Simulation summary

With PET-OMat-S (machine-learned potential), we obtain for intermetallic PtNi (R-3m) a unit-cell volume (hexagonal axes, Z = 3) of 80.77 Å³.
With r²SCAN, we obtain for BaFeSiH6 (P-6m2) a unit-cell volume of 84.33 Å³ and a number of atoms in the cell of 9.
With HSE06, we obtain for BaSnO3 (barium tin oxide) (R-3) a unit-cell volume (hexagonal axes, Z = 6) of 483.5 Å³.
Calculations on Ce3Cu3Sb4 (cerium copper antimonide) (I-43d) with r²SCAN yield a unit-cell volume of 943.2 Å³ and a number of formula units Z of 4.
With PBE, we obtain for BaCdSb2 (barium cadmium antimonide) (I4/mmm) a unit-cell volume (16 atoms) of 527.8 Å³.
With r²SCAN, we obtain for Li2LaNb2O7 (I4/mmm) a unit-cell volume of 287.0 Å³ and a number of formula units Z of 2.
With PBEsol, we obtain for ScNbO4 (scandium niobium oxide) (P-4m2) a unit-cell volume of 62.45 Å³ and a number of formula units Z of 1.
With r2SCAN+rVV10, we obtain for Cd5SeS4 (Cmc21) a unit-cell volume of 1027 Å³ and a number of formula units Z of 4.
Calculations on intermetallic FePd2Au (P4/mmm) with r²SCAN yield a unit-cell volume (4 atoms) of 60.20 Å³.
With r²SCAN, we obtain for intermetallic Sm2Fe4Co13 (R3m) a unit-cell volume (hexagonal axes) of 744.4 Å³ and a number of formula units Z of 3.
Calculations on intermetallic Ca3Ir4Sn4 (I-43m) with r²SCAN yield a unit-cell volume of 512.8 Å³ and a number of formula units Z of 2.
With PBEsol, we obtain for Na4SiO4 (P-1) a unit-cell volume of 231.6 Å³, a number of formula units Z of 2 and a volume per atom of 12.87 Å³.
With r2SCAN+rVV10, we obtain for ThTe2 (thorium telluride) (Pnma) a unit-cell volume of 378.1 Å³ and a number of formula units Z of 4.
Calculations on GeSe2 (P63mc) with vdW-DF-cx yield a unit-cell volume of 136.7 Å³ and a number of formula units Z of 2.
Calculations on Na2CuZnF6 (sodium copper zinc fluoride) (P21/c) with r²SCAN yield a unit-cell volume of 231.4 Å³ and a number of formula units Z of 2.
With r²SCAN, we obtain for RbAg2Se2 (rubidium silver selenide) (I4/mmm) a unit-cell volume (Z = 2) of 263.3 Å³.